Simulation summary

LiTiRhPb [F4̄3m, cubic] / rSCAN / formation energy -0.48 eV per atom
SrPdPuS₃ [P2₁/m, monoclinic] / DFT (r2SCAN) / site moments (Pd) -0.08 μB / site moments (Pu) 4.41 μB
BaSnS3 [Pnma], temperature: 900, bands: hse06, carriers: holes, doping: 19 / strained cells' levels (r2SCAN, without spin-orbit coupling) / holes' deformation potential 1.7 eV
Ir₃Ge [I4/mcm, tetragonal] / DFT (r2SCAN) / volume 14.3 Å³ per atom